DFT results

| crystal | symmetry | theory | result |
|---|---|---|---|
| Ca3Co4Sn13 | Pm-3n | r²SCAN | density of states at the Fermi level with spin-orbit coupling 0.54 per eV per atom |
| BaCaSn3 | Cmce | r²SCAN | density of states at the Fermi level with spin-orbit coupling 0.12 per eV per atom |
| Cu2GaTeSe2 | Cc | r²SCAN | density of states at the Fermi level with spin-orbit coupling 0.44 per eV per atom |
| Fe2Pt3Ag | P4/mmm | r²SCAN | density of states at the Fermi level with spin-orbit coupling 0.67 per eV per atom |
| Hf3Fe8Zn | R3m | r²SCAN | density of states at the Fermi level with spin-orbit coupling 0.74 per eV per atom; cohesive energy Ec including the spin-orbit interaction 4.86 eV/atom |
| Hf3Co8Ni | R3m | r²SCAN | density of states at the Fermi level with spin-orbit coupling 0.82 per eV per atom; cohesive energy Ec including the spin-orbit interaction 5.19 eV/atom |
| ZrPd8Bi2 | P-1 | r²SCAN | density of states at the Fermi level with spin-orbit coupling 0.47 per eV per atom |
| Sc4Ru2RhSn | R-3m | r²SCAN | density of states at the Fermi level with spin-orbit coupling 0.31 per eV per atom |
| TaVRu2 | P4/mmm | r²SCAN | density of states at the Fermi level with spin-orbit coupling 0.87 per eV per atom; cohesive energy Ec including the spin-orbit interaction 6.42 eV/atom |
| ScRh2Pt | P4/mmm | r²SCAN | density of states at the Fermi level with spin-orbit coupling 0.79 per eV per atom; cohesive energy Ec including the spin-orbit interaction 5.74 eV/atom |
| Hf4ZnC2Sb | P-6m2 | r²SCAN | density of states at the Fermi level with spin-orbit coupling 0.47 per eV per atom |
| Ta7Co6 | R-3m | r²SCAN | density of states at the Fermi level with spin-orbit coupling 0.96 per eV per atom; cohesive energy Ec including the spin-orbit interaction 6.34 eV/atom |
| VMoPt4 | Pmmm | r²SCAN | density of states at the Fermi level with spin-orbit coupling 0.51 per eV per atom |
| La4ReBr5 | C2/m | r2SCAN+rVV10 | density of states at the Fermi level with spin-orbit coupling 0.35 per eV per atom |
| La2Pd3AgSn4 | P-4m2 | r²SCAN | density of states at the Fermi level with spin-orbit coupling 0.44 per eV per atom |
| Ta2InB | P63/mmc | r²SCAN | density of states at the Fermi level with spin-orbit coupling 0.24 per eV per atom |
| Ca3Au2 | R-3 | r²SCAN | density of states at the Fermi level with spin-orbit coupling 0.51 per eV per atom |
| Hf5RhSb2 | I4/mcm | r²SCAN | density of states at the Fermi level with spin-orbit coupling 1.00 per eV per atom |
| Cu2Au4Al3 | C2/c | r²SCAN | density of states at the Fermi level with spin-orbit coupling 0.27 per eV per atom |
| Y2RuPt3Si4 | P-4m2 | r²SCAN | density of states at the Fermi level with spin-orbit coupling 0.29 per eV per atom; cohesive energy Ec including the spin-orbit interaction 5.98 eV/atom |
| ScZr5Au6 | Cm | r²SCAN | density of states at the Fermi level with spin-orbit coupling 0.60 per eV per atom |
| HfZrCo2 | Cmcm | r²SCAN | density of states at the Fermi level with spin-orbit coupling 0.45 per eV per atom; cohesive energy Ec including the spin-orbit interaction 5.59 eV/atom |
| Hf3Mn2Ag | P4/mmm | r²SCAN | density of states at the Fermi level with spin-orbit coupling 0.60 per eV per atom |
| Mn2RuIr6 | P-1 | r²SCAN | density of states at the Fermi level with spin-orbit coupling 0.95 per eV per atom; cohesive energy Ec including the spin-orbit interaction 5.81 eV/atom |